Formula	Method	Remark	Hole barrier [eV]
Si0.8Al0.2O1.9 gate dielectric on GaN	r2SCAN with hybrid band edges	a learned potential made the glass	2.13